{"compound": "Cs2GeF2Cl4", "space_group": "I4/mmm", "method": "SevenNet-l3i5 (machine-learned potential)", "unit cell volume (Z = 2) [Å³]": 539.2}
{"compound": "lithium platinum fluoride Li2PtF6", "space_group": "P42/mnm", "method": "PBEsol", "unit-cell volume (Z = 2) [Å³]": 197.0, "volume per atom [Å³]": 10.94}